Calculated properties

Within r2SCAN+rVV10, AgNaRbSb [P21/m] is found to have a quadrupole coupling size (Na) of 1.29 MHz, a highest NQR line (Na) of 0.648 MHz, a field gradient Vzz (Ag) of -18.9 ×10²¹ V/m², a field gradient's asymmetry (Ag) of 0.37, a field gradient Vzz (Sb) of 7.92 ×10²¹ V/m² and a field gradient's asymmetry (Sb) of 0.96.

CdCu2SiSe3S [Cm] was studied in r2SCAN (remark: signs depend on the cell's orientation), where its ions' part of the Pockels coefficient (r42) equals -0.66 pm/V, its ions' part of the Pockels coefficient (r23) equals -0.22 pm/V, its ions' part of the Pockels coefficient (r51) equals 0.85 pm/V, its ions' part of the Pockels coefficient (r13) equals 0.46 pm/V, its ions' part of the Pockels coefficient (r33) equals 0.11 pm/V and its ions' part of the Pockels coefficient (r31) equals 0.06 pm/V.

Cd3Zn2Se4Te [Cm] was studied in HSE06 (remark: without LO-TO splitting), where its top optical phonon equals 209 cm-1.

GaAl2BSb4 [Amm2] was studied in r2SCAN, where its lowest optical phonon at the zone centre (negative if imaginary) equals 44.25 cm⁻¹, its mean lattice thermal conductivity at 300 K equals 25.69 W/(m K) and its mean lattice thermal conductivity at 300 K with a single isotope of each element equals 26.49 W/(m K).

Within r2SCAN+rVV10, cadmium cyanamide (CdCN2) [R-3m] (uniaxial strain ε = +1.5% along [11-20]) is found to have an energy relative to the unstrained cell of 0.753 meV/atom and a uniaxial stress, positive in tension of 1.229 GPa.

MoTiMgO6 [R3] was studied in r2SCANh, where its electronic permittivity equals 4.80, its lowest optical vibration at Γ equals 177 cm⁻¹ and its highest vibration at Γ, with the longitudinal shift equals 953 cm⁻¹.

Within r2SCAN+rVV10 shifted to the HSE06 gap, Ba3OS2 [P-3m1] is found to have a refractive index at long wavelengths of 2.09, an electronic permittivity of 4.36, a refractive index at 589 nm of 2.18, a birefringence at long wavelengths of 0.029, a birefringence at 589 nm of 0.031 and a Abbe number of 15.

Within HSE06, FeCsI3 [P63/mmc] (FM state) is found to have a lattice constant a of 8.308 Å, a lattice constant c of 6.906 Å, a density of 4.581 g/cm³ and a mean distance to the nearest neighbour of 3.122 Å.

Within r2SCAN+rVV10, EuHI [P4/nmm] is found to have an electrons per atom (filled shells, Eu 5d) of 1.4, an electrons per atom (filled shells, Eu 4f) of 7.0, a band centre from the valence band top (filled shells, Eu 4f) of -0.14 eV, an electrons per atom (filled shells, H 1s) of 1.2, a band centre from the valence band top (filled shells, H 1s) of -4.20 eV and an electrons per atom (filled shells, I 5p) of 5.2.

FeLiCs3O4 [Cc] was studied in r2SCAN+U, where its energy above hull equals 10 meV/atom and its density equals 4.71 g/cm³.

Within r2SCAN with HSE06 band edges, Tm_La in TmLaO3 [Pnma] (in the growth regime where the defect forms most readily) (remark: further charges may be stable) is found to have a formation energy with Fermi level at valence band top (charge 0) of 0.92 eV, a formation energy with Fermi level at valence band top (charge -1) of 6.52 eV and a formation energy with Fermi level at valence band top (charge -2) of 12.03 eV.

Within r2SCAN+U+rVV10, MnCu2Cl5 [Cm] is found to have a net moment of 0.00 μB/atom.

Hf3Al3C5 [P63/mmc] was studied in r2SCAN, where its net moment equals 0.00 μB/atom.

Within HSE06, InLi5Br8 [F-43m] is found to have a calculated least direct gap of 2.70 eV, a calculated band gap with spin-orbit coupling of 2.53 eV and a calculated least direct gap with spin-orbit coupling of 2.53 eV.

Within r2SCAN+rVV10 with HSE06 band edges, Fm-3m MgO(100) on F-43m AlAs(100), fit 2 is found to have a valence offset (film less substrate) of -2.93 eV and a conduction offset (film less substrate) of 1.78 eV.

Within r2SCAN, CdPd5P [P4/mmm] is found to have an interband ε2 (0.5 eV) of 42, an interband ε2 (0.75 eV) of 43, an interband ε2 (1 eV) of 37, an interband ε2 (1.25 eV) of 28, an interband ε2 (1.5 eV) of 30 and an interband ε2 (2 eV) of 21.

Within r2SCAN, IrAgF7 [Pnma] is found to have a field gradient Vzz (Ag) of 10.6 ×10²¹ V/m².

Within r2SCAN+rVV10 with HSE06 band edges, cubic strontium oxide (100) grown on orthorhombic barium germanate (001) is found to have a valence offset (film less substrate) of 2.08 eV and a conduction offset (film less substrate) of 1.35 eV.

Within r2SCAN, MnAu6Ge [I4/mmm] is found to have a states at the Fermi level of 0.30 per eV per atom.

Within r2SCAN, Al3NiV12 [Pmmm] is found to have a site moments (Ni) of 0.14 μB.

Within r2SCAN, Ir3MoHf4 [I4/mmm] is found to have a unscreened plasma energy of free electrons of 4.48 eV, a least unscreened plasma energy over polarisations of 3.26 eV, a lowest plasmon of 15.81 eV, a sunlight absorbed by an opaque piece of 44 %, a daylight through a 10 nm film of 19 % and a width of hyperbolic range of 0.00 eV.

Within r2SCAN+rVV10, C12H9ClN2S [P-1] is found to have a mean Bader basin volume (C) of 9.9 Å³, a mean Bader basin volume (H) of 6.7 Å³, a mean Bader basin volume (N) of 13.1 Å³, a mean Bader basin volume (S) of 26.4 Å³ and a mean Bader basin volume (Cl) of 32.9 Å³.

Within r2SCAN+rVV10, NiCsPS4 [I4/mcm] is found to have an energy above hull of 48 meV/atom, a cohesive energy of 3.81 eV/atom and a density of 2.78 g/cm³.

Within r2SCAN, RuNi4Mo [Cmcm] is found to have a quadrupole coupling size (Ru) of 24.6 MHz and a highest NQR line (Ru) of 7.02 MHz.

rock-salt LiCl [Fm-3m] was studied in r2SCAN, where its net moment equals 0.00 μB/atom.

CrMn2O4 [P-1] was studied in r2SCAN+U, where its energy of formation equals -2.19 eV/atom.

Within LDA, ZnCd4S4Se [R3m] is found to have an energy of formation of -0.67 eV/atom.

Within r2SCAN+rVV10, EuCaCs2Sb2 [P-4m2] is found to have a mean electron mass of 0.54 m_e.

C6H9BrN2O6P2 [P-1] was studied in r2SCAN+rVV10, where its elastic constant (C11) equals 40.1 GPa, its elastic constant (C12) equals 7.2 GPa, its elastic constant (C13) equals 7.6 GPa, its elastic constant (C22) equals 35.9 GPa, its elastic constant (C23) equals 21.5 GPa and its elastic constant (C33) equals 43.4 GPa.

Within r2SCAN+rVV10, Sc2SbSe2 [R-3m] is found to have a density of 4.75 g/cm³, an energy above competing phases of 193 meV/atom, a cohesive energy of 4.75 eV/atom and a states at Fermi level of 0.26 per eV per atom.

The (010) facet of Cr2MnAg2S6 [C2/m] (film 5.1 angstroms in thickness) was studied in PBEsol, where its surface energy equals 0.65 J/m2.

RbSbO(OH)4 [P-1] was studied in r2SCAN, where its electrons per atom (filled shells, O 2p) equals 5.1, its band centre from the valence band top (filled shells, O 2p) equals -2.12 eV, its electrons per atom (filled shells, H 1s) equals 0.3 and its band centre from the valence band top (filled shells, H 1s) equals -5.39 eV.